Simulation summary

tetragonal Ca<sub>4</sub>RhP (P4/mmm) by DFT (r2SCAN) → volume magnetization μ<sub>0M</sub> 0.033 T, spin polarisation P(E<sub>F</sub>) 17 %
monoclinic K<sub>3</sub>AcNp<sub>2</sub>S<sub>6</sub> (C2/m) by r2SCAN+rVV10 → volume magnetization μ<sub>0M</sub> 0.28 T
cubic Rb<sub>2</sub>CdNpO<sub>6</sub> (Fm-3m) by DFT (r2SCAN) → volume magnetization μ<sub>0M</sub> 0.074 T, spin polarisation P(E<sub>F</sub>) -67 %
La4ScAg3 (Pmmm) by DFT (r2SCAN) → volume magnetization μ<sub>0M</sub> 0.017 T, spin polarisation P(E<sub>F</sub>) 10 %